Computed values

Mg2P2O6·10H2O [Cm, No. 8] was studied in r2SCAN+rVV10, harmonic, at constant volume, where its harmonic heat capacity at 298 K by r2SCAN equals 496 J/(mol K).
Hf3RhIr2Al3 [P-62m, No. 189] was studied in r2SCAN, where its energy above hull equals 1 meV/atom, its cohesive energy equals 6.49 eV/atom, its states at Fermi level equals 0.45 per eV per atom, its unenhanced Sommerfeld coefficient equals 9.45 mJ/(mol K²), its density equals 12.05 g/cm³ and its formation energy with spin-orbit coupling equals -0.985 eV/atom.
Within r2SCAN+U, Fe2ZrO5 [Cmcm] is found to have a vibrational entropy (50 K) of 7.2 J/(mol K), a vibrational entropy (100 K) of 31.2 J/(mol K), a vibrational entropy (200 K) of 93.6 J/(mol K), a vibrational entropy (298 K) of 148.8 J/(mol K), a vibrational entropy (600 K) of 268.8 J/(mol K) and a vibrational entropy (1000 K) of 366.4 J/(mol K).
Within r2SCAN+rVV10, Cd2ZrF8·6H2O [C2/c, No. 15] is found to have a vibrational entropy (50 K) of 44 J/(mol K), a vibrational entropy (100 K) of 133 J/(mol K), a vibrational entropy (200 K) of 313 J/(mol K), a vibrational entropy (298 K) of 467 J/(mol K), a vibrational entropy (600 K) of 806 J/(mol K) and a vibrational entropy (1000 K) of 1099 J/(mol K).
Within PBEsol+DMFT, Sc2RhZn3 [R-3m] is found to have an electronic heat capacity coefficient γ of 11.478 mJ/(mol K²).
Within r2SCAN, Mg3HfPt4 [Pmma, No. 51] is found to have an energy above hull of 0.0 meV/atom, a cohesive energy of 5.27 eV/atom, a states at Fermi level of 0.25 per eV per atom, an unenhanced Sommerfeld coefficient of 4.64 mJ/(mol K²), a density of 13.19 g/cm³ and a formation energy with spin-orbit coupling of -0.969 eV/atom.
Within r2SCAN, Y4RhBi [P21/m, No. 11] is found to have an energy above hull of 63 meV/atom, a cohesive energy of 4.71 eV/atom, a states at Fermi level of 0.72 per eV per atom, an unenhanced Sommerfeld coefficient of 10.20 mJ/(mol K²), a density of 6.54 g/cm³ and a formation energy with spin-orbit coupling of -0.665 eV/atom.
Within r2SCAN+rVV10, amorphous Hf57Sc43 oxide (remark: a learned potential made the glass) is found to have a vibrational entropy at 300 K of 2.31 k_B per atom and a zero-point energy of 68.1 meV/atom.
Ti12Ga3Sn [Pmmm, No. 47] was studied in r2SCAN, where its energy above hull equals 21 meV/atom, its cohesive energy equals 4.57 eV/atom, its states at Fermi level equals 1.03 per eV per atom, its unenhanced Sommerfeld coefficient equals 38.9 mJ/(mol K²), its density equals 5.60 g/cm³ and its formation energy with spin-orbit coupling equals -0.325 eV/atom.
Ba2HfS4 [I4/mmm, No. 139] was studied in r2SCAN+rVV10, harmonic, at constant volume, where its harmonic heat capacity at 298 K by r2SCAN equals 163.8 J/(mol K).
Within r2SCAN, YCuAl [P-62m, No. 189] is found to have an isochoric heat capacity (50 K) of 19.5 J/(mol K), an isochoric heat capacity (100 K) of 46.5 J/(mol K), an isochoric heat capacity (200 K) of 65.4 J/(mol K), an isochoric heat capacity (298 K) of 70.2 J/(mol K), an isochoric heat capacity (600 K) of 73.8 J/(mol K) and an isochoric heat capacity (1000 K) of 74.4 J/(mol K).
TaNb2VTe8 [R3m, No. 160] was studied in r2SCAN+rVV10, where its energy above hull equals 45 meV/atom, its cohesive energy equals 4.38 eV/atom, its states at Fermi level equals 0.39 per eV per atom, its unenhanced Sommerfeld coefficient equals 10.9 mJ/(mol K²), its density equals 7.33 g/cm³ and its formation energy with spin-orbit coupling equals -0.470 eV/atom.
Within PET-MAD, harmonic, on a structure that the potential relaxed and DFT didn't, RhSbTeO6 [P21, No. 4] is found to have a ratio of the lowest phonon gap's upper edge to its lower (1 if there is no gap) by a learned potential of 1.03, a zero-point energy by a learned potential of 69.5 meV per atom and a vibrational entropy at 298 K by a learned potential of 172.8 J/(mol K).
TiPtSi [P-62m, No. 189] was studied in PET-OMAD-S (machine-learned potential), where its lowest optical phonon at the zone centre (negative if imaginary) equals 79.40 cm⁻¹, its mean linear thermal expansion coefficient at 300 K equals 9.482 10⁻⁶/K, its mean Grüneisen parameter at 300 K equals 2.111, its heat capacity at constant pressure at 300 K equals 68.37 J/(mol K) and its entropy at 298.15 K equals 86.76 J/(mol K).
defect chalcopyrite cadmium indium telluride (CdIn2Te4) was studied in r2SCAN+rVV10, where its isochoric heat capacity (50 K) equals 91.0 J/(mol K), its isochoric heat capacity (100 K) equals 140.7 J/(mol K), its isochoric heat capacity (200 K) equals 164.5 J/(mol K), its isochoric heat capacity (298 K) equals 170.1 J/(mol K), its isochoric heat capacity (600 K) equals 173.6 J/(mol K) and its isochoric heat capacity (1000 K) equals 174.3 J/(mol K).
As measured, BaTiO3 (P4mm) at ambient pressure has a linear thermal expansion coefficient of 6.2 10⁻⁶/K (single crystal, along c, 277 to 293 K), a heat capacity of 100 J/(mol K) and a standard entropy of 107.9 J/(mol K) (298 K). As measured, BaTiO3 (tetragonal, P4mm) at ambient pressure has a linear thermal expansion coefficient of 15.7 10⁻⁶/K (single crystal, in the basal plane, 293 K). Within r2SCAN, rhombohedral BaTiO3 [R3m] (at 15 GPa) is found to have a thermal expansion coefficient across the c axis at 300 K of 7.894 10⁻⁶/K, a thermal expansion coefficient along the c axis at 300 K of 7.842 10⁻⁶/K, a heat capacity at constant pressure at 300 K of 99.05 J/(mol K) and an entropy at 298.15 K of 95.50 J/(mol K).
Within PBEsol, YScV2O8 [I-4] is found to have a mean electronic relative permittivity of 5.636, a mean linear thermal expansion coefficient at 300 K of 7.343 10⁻⁶/K, a mean Grüneisen parameter at 300 K of 1.262, a heat capacity at constant pressure at 300 K of 224.0 J/(mol K), an entropy at 298.15 K of 214.3 J/(mol K) and a long-wavelength refractive index (mean over directions) of 2.374.
Within r2SCAN, potassium tellurite (K2TeO3) [P-3, No. 147] is found to have an isochoric heat capacity (50 K) of 47.4 J/(mol K), an isochoric heat capacity (100 K) of 85.2 J/(mol K), an isochoric heat capacity (200 K) of 114.0 J/(mol K), an isochoric heat capacity (298 K) of 127.2 J/(mol K), an isochoric heat capacity (600 K) of 142.2 J/(mol K) and an isochoric heat capacity (1000 K) of 147.0 J/(mol K).
La4Sb2N2Se [C2/m, No. 12] was studied in r2SCAN+rVV10, where its energy above hull equals 44 meV/atom, its cohesive energy equals 5.50 eV/atom, its states at Fermi level equals 0.16 per eV per atom, its unenhanced Sommerfeld coefficient equals 3.33 mJ/(mol K²), its density equals 5.73 g/cm³ and its formation energy with spin-orbit coupling equals -1.636 eV/atom.
Within r2SCAN, NaLi5Sn4 [R3m, No. 160] is found to have an energy above hull of 98 meV/atom, a cohesive energy of 2.47 eV/atom, a states at Fermi level of 0.23 per eV per atom, an unenhanced Sommerfeld coefficient of 5.5 mJ/(mol K²), a density of 3.97 g/cm³ and a formation energy with spin-orbit coupling of -0.271 eV/atom.
Within r2SCAN, NaZn(CO3)2 [R-3, No. 148] is found to have an energy above hull of 57 meV/atom, a cohesive energy of 4.99 eV/atom, a states at Fermi level of 0.22 per eV per atom, an unenhanced Sommerfeld coefficient of 5.2 mJ/(mol K²) and a density of 3.26 g/cm³.
Within r2SCAN, G-phase Zr6Co7Al16 is found to have an energy above hull of 4 meV/atom, a cohesive energy of 4.87 eV/atom, a states at Fermi level of 0.46 per eV per atom, an unenhanced Sommerfeld coefficient of 31.3 mJ/(mol K²) and a density of 5.34 g/cm³.
Tm2CoGe2 [C2/m] was studied in r2SCAN, where its energy above hull equals 14 meV/atom, its states at Fermi level equals 0.46 per eV per atom, its unenhanced Sommerfeld coefficient equals 5.40 mJ/(mol K²), its density equals 9.58 g/cm³ and its net moment without 4f moments equals 0.00 μB per formula unit.
Within r2SCAN, Ca2Ag9In [R-3m, No. 166] is found to have an energy above hull of 91 meV/atom, a cohesive energy of 2.81 eV/atom, a states at Fermi level of 0.31 per eV per atom, an unenhanced Sommerfeld coefficient of 8.8 mJ/(mol K²) and a density of 7.73 g/cm³.
Within r2SCAN, Sc5Sn3S [P63/mcm, No. 193] is found to have an energy above hull of 0.0 meV/atom, a cohesive energy of 4.77 eV/atom, a states at Fermi level of 0.55 per eV per atom, an unenhanced Sommerfeld coefficient of 11.61 mJ/(mol K²), a density of 5.21 g/cm³ and a formation energy with spin-orbit coupling of -1.116 eV/atom.
Within PBEsol+DMFT, Fe9Al2Zn [P-3m1, No. 164] is found to have an electronic heat capacity coefficient γ of 286.6 mJ/(mol K²).
Ti6In2CN [Fm-3m] was studied in r2SCAN, where its mean linear thermal expansion coefficient at 300 K equals 7.713 10⁻⁶/K, its mean Grüneisen parameter at 300 K equals 1.531, its heat capacity at constant pressure at 300 K equals 220.3 J/(mol K) and its entropy at 298.15 K equals 256.5 J/(mol K).
Within r2SCAN, CaScAu2 [P4/mmm] is found to have an energy above hull of 17 meV/atom, a cohesive energy of 4.08 eV/atom, a states at Fermi level of 0.67 per eV per atom, an unenhanced Sommerfeld coefficient of 6.28 mJ/(mol K²), a density of 9.30 g/cm³ and a formation energy with spin-orbit coupling of -0.871 eV/atom.
Within r2SCAN, ZrPt9Sb2 [P4/mmm] is found to have an energy above hull of 102 meV/atom, a cohesive energy of 5.61 eV/atom, a states at Fermi level of 0.57 per eV per atom, an unenhanced Sommerfeld coefficient of 16.1 mJ/(mol K²), a density of 17.2 g/cm³ and a formation energy with spin-orbit coupling of -0.411 eV/atom.
Within r2SCAN, Ca2Ir3Si5 [C2/c, No. 15] is found to have an energy above hull of 0.0 meV/atom, a cohesive energy of 5.75 eV/atom, a states at Fermi level of 0.21 per eV per atom, an unenhanced Sommerfeld coefficient of 4.9 mJ/(mol K²), a density of 8.01 g/cm³ and a formation energy with spin-orbit coupling of -0.852 eV/atom.
Ni3Pt2Ga8 [Cmmm, No. 65] was studied in r2SCAN, where its energy above hull equals 63 meV/atom, its cohesive energy equals 4.15 eV/atom, its states at Fermi level equals 0.37 per eV per atom, its unenhanced Sommerfeld coefficient equals 11.2 mJ/(mol K²), its density equals 9.51 g/cm³ and its formation energy with spin-orbit coupling equals -0.448 eV/atom.
Within r2SCAN, LaRhAl [Pnma] is found to have an energy above hull of 0.0 meV/atom, a cohesive energy of 5.19 eV/atom, a states at Fermi level of 0.54 per eV per atom, an unenhanced Sommerfeld coefficient of 3.78 mJ/(mol K²) and a density of 7.09 g/cm³.